First-principles data

* C16H14N2O2 in P-1: r2SCAN+rVV10 E_hull 213 meV atom⁻¹, cohesive energy 5.14 eV/atom, volumetric mass density 1.45 g cm⁻³
* LaAg2PuO2Te2 in P4mm: r2SCAN E_hull 10 meV atom⁻¹, cohesive energy 4.87 eV/atom, volumetric mass density 8.42 g cm⁻³, spin-orbit-corrected formation energy per atom -1.965 eV/atom
* T′-phase praseodymium cuprate: r2SCAN (remark: 4f levels left out) E_hull 0.0 meV atom⁻¹, volumetric mass density 6.92 g cm⁻³, μ_net without 4f moments 0.00 μB per formula unit
* BaCaMnTe3 in Pnma: r2SCAN+rVV10 E_hull 71 meV atom⁻¹, cohesive energy 4.04 eV/atom, volumetric mass density 5.11 g cm⁻³, spin-orbit-corrected formation energy per atom -1.466 eV/atom
* Ca2AlOsO6 in P2_1/c: r2SCAN E_hull 0.0 meV atom⁻¹, cohesive energy 5.92 eV/atom, volumetric mass density 6.05 g cm⁻³, spin-orbit-corrected formation energy per atom -2.633 eV/atom
* MnIn2TiO6 in R3: r2SCAN+U E_hull 54 meV atom⁻¹, volumetric mass density 6.01 g cm⁻³
* CaPb2Sn3Te6 in C2/m: r2SCAN+rVV10 E_hull 22 meV atom⁻¹, cohesive energy 3.42 eV/atom, volumetric mass density 6.65 g cm⁻³, spin-orbit-corrected formation energy per atom -0.567 eV/atom
* CaInPuCl6 in P-31c: r2SCAN+rVV10 E_hull 61 meV atom⁻¹, cohesive energy 4.05 eV/atom, volumetric mass density 3.57 g cm⁻³, spin-orbit-corrected formation energy per atom -2.206 eV/atom
* Mg2ZnIrO6 in R3: r2SCAN E_hull 38 meV atom⁻¹, cohesive energy 4.70 eV/atom, volumetric mass density 6.36 g cm⁻³, spin-orbit-corrected formation energy per atom -1.798 eV/atom
* CdIr2F12 in C2/c: r2SCAN E_hull 0.0 meV atom⁻¹, cohesive energy 3.55 eV/atom, volumetric mass density 5.70 g cm⁻³, spin-orbit-corrected formation energy per atom -1.853 eV/atom
* Tl5Nb2Cl12 in C2/m: r2SCAN+rVV10 E_hull 94 meV atom⁻¹, cohesive energy 3.51 eV/atom, volumetric mass density 5.02 g cm⁻³, spin-orbit-corrected formation energy per atom -1.302 eV/atom
* KNaCl2 in R-3m: r2SCAN+rVV10 E_hull 18 meV atom⁻¹, cohesive energy 3.37 eV/atom, volumetric mass density 2.15 g cm⁻³ [experimental value: Na0.5K0.5Cl (alloy, Fm-3m): density 2.0538 g/cm³ (X-ray density from lattice constant)]